{"compound": "scandium silver carbide Sc2Ag2C", "space_group": "P-3m1", "method": "r2SCAN meta-GGA", "ρ [g/cc]": 6.03, "formation energy with respect to competing phases [meV atom⁻¹]": 60, "cohesive energy E_c [eV atom⁻¹]": 4.64, "N(E_F) [per eV per atom]": 0.34}
{"compound": "NaGeTaO5", "space_group": "C2/c", "method": "DFT (PBE)", "ρ [g/cc]": 5.53, "formation energy with respect to competing phases [meV atom⁻¹]": -24, "cohesive energy E_c [eV atom⁻¹]": 5.85}
{"compound": "Fe3Sb2O10", "space_group": "C2", "method": "r²SCAN+U", "ρ [g/cc]": 5.85, "formation energy with respect to competing phases [meV atom⁻¹]": 107}
{"compound": "Cs2GeSbAs", "space_group": "P-1", "method": "r²SCAN+rVV10", "ρ [g/cc]": 4.61, "cohesive energy E_c [eV atom⁻¹]": 2.81}